monoclinic C9H4FeN2O4(10-2) surface (space group #14), outermost layer OH, subsurface H by r²SCAN+rVV10 → magnetic moment within the atomic spheres of the uppermost Fe atoms 3.33 μB
tetragonal RbTeO3 (space group #107) by DFT-HSE06 → calculated band gap E_g 1.1 eV
orthorhombic Rb3NaBr4 (space group #65) by r²SCAN+rVV10 shifted to the HSE06 gap → long-wavelength limit of the optical refractive index n_∞ 1.62, high-frequency dielectric constant ε_∞ 2.63, RI at 589 nm 1.65, long-wavelength refractive-index anisotropy 0.001, optical anisotropy Δn (589 nm) 0.002, Abbe number V_d 37
tetragonal HfPt5Zn4 (space group #123) by DFT-r2SCAN → electronic density of states N(E_F) with SO coupling 0.40 per eV per atom, spin-orbit-corrected cohesive energy E_coh 4.43 eV/atom
orthorhombic La7Ru2Ge2 (space group #44) by DFT-r2SCAN → N_5d(E_F) of La in states/(eV·La atom) 0.93, N_4f(E_F) of La in states/(eV·La atom) 0.099, N_4d(E_F) of Ru in states/(eV·Ru atom) 0.31, N_4s(E_F) of Ge in states/(eV·Ge atom) 0.010, N_4p(E_F) of Ge in states/(eV·Ge atom) 0.22
tetragonal Ti2AlSn (space group #123) by DFT-r2SCAN → density of states at the Fermi level 0.59 per eV per atom
CaYMg2 (space group P4/mmm) by DFT-r2SCAN → unscreened Drude plasma energy 3.60 eV, minimum unscreened ħω_p over polarizations 3.01 eV, energy of the lowest-lying plasmon 10.63 eV, −ε_1/ε_2 at 633 nm 0.57, α_s (opaque sample) 40 %, daylight transmission at 10 nm thickness 40 %
hexagonal PdTe by DFT (LDA) → density of states N(E) averaged over approximately E_F ± 0.2 eV 0.495 states/eV per atom, average Fermi velocity 5.968 10⁵ m/s
rhombohedral Ag3Bi3SnS8 (space group #166) by DFT-r2SCAN → silver electric field gradient (V_zz) -0.66 ×10²¹ V/m², asymmetry parameter of the electric field gradient at Ag 0.28, bismuth electric field gradient (V_zz) 6.34 ×10²¹ V/m², asymmetry parameter of the electric field gradient at Bi 0.35, magnitude of the Bi quadrupole coupling constant 64.7 MHz, highest Bi NQR frequency 10.7 MHz
tetragonal AgAlGeO4 (space group #82), p-type carriers by r²SCAN + spin-orbit coupling → Seebeck coefficient at 900 K and a carrier concentration of 1e+18 cm⁻³ 845 μV/K, Seebeck coefficient at 900 K and a carrier concentration of 1e+19 cm⁻³ 647 μV/K, Seebeck coefficient at 900 K and a carrier concentration of 1e+20 cm⁻³ 448 μV/K, Seebeck coefficient at 900 K and a carrier concentration of 1e+21 cm⁻³ 247 μV/K
rhombohedral La3Rh7Ge2 (space group #166) by DFT-r2SCAN → lightness in the CIE L*a*b* color space 81, CIE 1976 a* coordinate 1, CIE 1976 b* coordinate 5, metric chroma C*_ab 5
Si3Ge7 (space group R3m), +1% biaxial strain in the (0001) plane by DFT-r2SCAN (remark: without LO-TO splitting) → maximum zone-center phonon frequency (no LO-TO splitting) 464 cm^-1
tetragonal MgHgSn2As4 (space group #82), arsenic vacancy (V_As) by r²SCAN+rVV10 with HSE06 band edges (remark: further charges may be stable) → (0/1−) CTL above the VBM 0.45 eV, (0/1−) CTL below the CBM 0.01 eV
TiMoRu3Co3 (space group P-4m2) by r²SCAN+rVV10 → density of states N(E) averaged over approximately E_F ± 0.2 eV 0.965 states/eV per atom
monoclinic AsS2 (space group #12) by DFT-r2SCAN → r2SCAN band gap without spin-orbit coupling 1.22 eV
rhombohedral TlLuTe2 (space group #166), zirconium-on-lutetium substitution (Zr_Lu) by r²SCAN+rVV10 with HSE06 band edges → zero-phonon line (ZPL) for hole capture at q = -1 0.61 eV, relaxation energy for hole capture in charge state -1 0.14 eV, emission peak energy for radiative hole capture in charge state -1 0.47 eV, PL band width W(300 K) for hole capture by the -1 state 0.20 eV